Simulation summary

r2SCAN+U predicts that Ba3Mn2TaO9 (C2/m, monoclinic) has an energy above the convex hull of 36 meV per atom, a calculated density of 7.28 g/cm³ and an energy of formation including the spin-orbit interaction of -2.861 eV/atom. r2SCAN meta-GGA predicts that KSnIO6 (P312, trigonal) has an energy above the convex hull of 28 meV per atom, a cohesive energy of 3.64 eV/atom, a calculated density of 4.38 g/cm³ and an energy of formation including the spin-orbit interaction of -1.138 eV/atom. r2SCAN+rVV10 predicts that Pa2O2Se2S (R-3m) has an energy above the convex hull of 9 meV per atom, a cohesive energy of 6.52 eV/atom, a calculated density of 8.21 g/cm³ and an energy of formation including the spin-orbit interaction of -2.560 eV/atom. r2SCAN meta-GGA gives SmRhO3 (Pnma) (remark: 4f levels left out) an energy above the convex hull of 0.0 meV per atom and a calculated density of 8.44 g/cm³. r2SCAN meta-GGA gives huntite-type gadolinium gallium borate an energy above the convex hull of 0.0 meV per atom, a cohesive energy of 6.15 eV/atom and a calculated density of 5.17 g/cm³. r2SCAN meta-GGA gives IrP2O7 (P-1, triclinic) an energy above the convex hull of 0.0 meV per atom, a cohesive energy of 5.20 eV/atom, a calculated density of 4.82 g/cm³, an energy of formation including the spin-orbit interaction of -1.838 eV/atom and a cohesive energy Ec including the spin-orbit interaction of 5.14 eV/atom. r2SCAN+rVV10 gives C7H5Cl2O2Re (P21/m) an energy above the convex hull of 233 meV per atom, a cohesive energy of 5.14 eV/atom, a calculated density of 2.95 g/cm³ and an energy of formation including the spin-orbit interaction of -0.317 eV/atom. r2SCAN+rVV10 gives Na3I2Br (Immm, orthorhombic) an energy above the convex hull of 11 meV per atom, a cohesive energy of 2.87 eV/atom, a calculated density of 3.67 g/cm³ and an energy of formation including the spin-orbit interaction of -1.559 eV/atom. r2SCAN+rVV10 gives In6I5Cl (C2/m, monoclinic) an energy above the convex hull of 61 meV per atom, a cohesive energy of 2.58 eV/atom, a calculated density of 5.11 g/cm³ and an energy of formation including the spin-orbit interaction of -0.527 eV/atom. r2SCAN+rVV10 predicts that K2Ca2US6 (C2/m, monoclinic) has an energy above the convex hull of 53 meV per atom, a cohesive energy of 4.63 eV/atom, a calculated density of 3.21 g/cm³ and an energy of formation including the spin-orbit interaction of -1.852 eV/atom. r2SCAN+rVV10 gives PuHBr2 (P63/mmc, hexagonal) an energy above the convex hull of 0.0 meV per atom, a cohesive energy of 3.80 eV/atom, a calculated density of 7.18 g/cm³ and an energy of formation including the spin-orbit interaction of -1.531 eV/atom. r2SCAN+rVV10 gives C12H10N4O2 (C2/c, monoclinic) an energy above the convex hull of 240 meV per atom, a cohesive energy of 5.15 eV/atom and a calculated density of 1.56 g/cm³. r2SCAN+rVV10 predicts that Tl2AgNbSe4 (Fddd, orthorhombic) has an energy above the convex hull of 4 meV per atom, a cohesive energy of 3.78 eV/atom, a calculated density of 6.62 g/cm³ and an energy of formation including the spin-orbit interaction of -0.561 eV/atom. r2SCAN+rVV10 gives RbK2MgBr5 (Immm, orthorhombic) an energy above the convex hull of 26 meV per atom, a cohesive energy of 3.20 eV/atom and a calculated density of 3.24 g/cm³. r2SCAN+rVV10 gives γ-GaSe (R3m) an energy above the convex hull of 0.0 meV per atom, a cohesive energy of 3.54 eV/atom and a calculated density of 5.04 g/cm³. In experiments on GaSe (hexagonal, layered), the density is 5.03 g/cm³. r2SCAN+rVV10 predicts that PbTiO3 (R-3) has an energy above the convex hull of 47 meV per atom, a cohesive energy of 5.87 eV/atom, a calculated density of 6.62 g/cm³ and an energy of formation including the spin-orbit interaction of -2.505 eV/atom. In the lab, PbTiO3 (macedonite, tetragonal, P4mm) shows a density of 7.82 g/cm³ (natural mineral). In the lab, PbTiO3 (tetragonal, P4mm) shows a formation enthalpy of -1145.2 kJ/mol (298 K). r2SCAN meta-GGA predicts that TlCrGeS3 (P21/m) has an energy above the convex hull of 29 meV per atom, a cohesive energy of 3.73 eV/atom, a calculated density of 5.17 g/cm³ and an energy of formation including the spin-orbit interaction of -0.648 eV/atom. r2SCAN+rVV10 gives C10H12ClNO2 (P-1, triclinic) an energy above the convex hull of 218 meV per atom, a cohesive energy of 4.74 eV/atom and a calculated density of 1.46 g/cm³. r2SCAN+U+rVV10 gives Rb2VCl4F2 (C2/m, monoclinic) an energy above the convex hull of 0.0 meV per atom and a calculated density of 3.05 g/cm³. r2SCAN meta-GGA predicts that V2Pd9Sb (P4/mmm, tetragonal) has an energy above the convex hull of 24 meV per atom, a cohesive energy of 4.37 eV/atom, a calculated density of 10.78 g/cm³ and an energy of formation including the spin-orbit interaction of -0.300 eV/atom. r2SCAN+rVV10 gives RbErP2Se7 (C2, monoclinic) (remark: 4f levels left out) an energy above the convex hull of 7 meV per atom and a calculated density of 4.36 g/cm³. r2SCAN+U gives KMo2(P2O7)2 (P-1, triclinic) an energy above the convex hull of 0.0 meV per atom and a calculated density of 3.39 g/cm³. r2SCAN meta-GGA gives Sr2Sn3O8 (P63mc, hexagonal) an energy above the convex hull of 126 meV per atom, a cohesive energy of 4.99 eV/atom, a calculated density of 5.43 g/cm³ and an energy of formation including the spin-orbit interaction of -2.209 eV/atom. r2SCAN meta-GGA predicts that Cs2CdGe (Cmcm, orthorhombic) has an energy above the convex hull of 0.0 meV per atom, a cohesive energy of 1.78 eV/atom and a calculated density of 4.50 g/cm³. r2SCAN+rVV10 predicts that C16H12FNO3 (P-1, triclinic) has an energy above the convex hull of 240 meV per atom, a cohesive energy of 5.26 eV/atom and a calculated density of 1.52 g/cm³. r2SCAN meta-GGA predicts that Cs3RbTl2F6 (C2/m, monoclinic) has an energy above the convex hull of 32 meV per atom, a cohesive energy of 3.53 eV/atom, a calculated density of 5.72 g/cm³ and an energy of formation including the spin-orbit interaction of -2.475 eV/atom. r2SCAN meta-GGA predicts that trilithium hexafluorogallate (Pna21, orthorhombic) has an energy above the convex hull of 0.0 meV per atom, a cohesive energy of 4.38 eV/atom and a calculated density of 3.46 g/cm³. r2SCAN meta-GGA gives Li2SrNbF8 (I-4, tetragonal) an energy above the convex hull of 6 meV per atom, a cohesive energy of 5.04 eV/atom and a calculated density of 4.00 g/cm³. r2SCAN+rVV10 gives Tl2ThBr6 (P21/c, monoclinic) an energy above the convex hull of 19 meV per atom, a cohesive energy of 3.74 eV/atom, a calculated density of 5.83 g/cm³ and an energy of formation including the spin-orbit interaction of -1.487 eV/atom. r2SCAN meta-GGA gives KTl2Zn2F7 (I4/mmm, tetragonal) an energy above the convex hull of 0.0 meV per atom, a cohesive energy of 3.65 eV/atom, a calculated density of 6.45 g/cm³ and an energy of formation including the spin-orbit interaction of -2.445 eV/atom. r2SCAN meta-GGA gives KEuSiS4 (P21, monoclinic) an energy above the convex hull of 0.0 meV per atom, a cohesive energy of 4.27 eV/atom and a calculated density of 3.19 g/cm³. As measured, KEuSiS4 (monoclinic) has a density of 3.345 g/cm³ (170 K, calculated from X-ray cell, X-ray diffraction). r2SCAN+rVV10 gives K2CeNpTe4 (P2/m, monoclinic) an energy above the convex hull of 0.0 meV per atom, a cohesive energy of 4.19 eV/atom, a calculated density of 5.38 g/cm³ and an energy of formation including the spin-orbit interaction of -1.502 eV/atom.